Simulation summary

formula	space group	system	theory	average Mössbauer isomer shift (IS) referenced to a source in a matrix of SmPd3 [mm/s]
3R-Co7Gd2	-	155Gd Mössbauer spectrum	r²SCAN	0.13
Gd7Rh3	P63mc	155Gd Mössbauer spectrum	r²SCAN	0.03